First-principles data

Nb4CrFe3 (P4/mmm) by PET-OMat-S (machine-learned potential) => cell volume V (Z = 1) 116.8 Å³
MgZnO2 (Pmn21) by r²SCAN => volume of the conventional unit cell 94.58 Å³, number of formula units Z 2
vacancy-ordered double perovskite Cs2SnCl6 (Fm-3m) by PET-OMAD-S+D3(BJ) (machine-learned potential) => unit cell volume 1016 Å³, number of formula units Z 4
In2HfBr2I4 (C2/m) by GGA-PBEsol => volume of the conventional unit cell 640.5 Å³, number of formula units Z 2, volume per atom 35.58 Å³
Be2SiO4 (I-42d) by HSE => unit cell volume (28 atoms) 226.2 Å³, volume per atom 8.080 Å³
Ru5Pt4Mn (P4/mmm) by GGA-PBEsol (remark: not the ground state; doubtful) => unit-cell volume (10 atoms) 137.0 Å³
Cu4Bi (I4/m) by r²SCAN => cell volume V 148.8 Å³, number of formula units Z 2, volume per atom 14.88 Å³
ordered CsK0.5Na1.5H2F (C2) by r²SCAN => unit cell volume (24 atoms) 485.7 Å³, volume per atom 20.24 Å³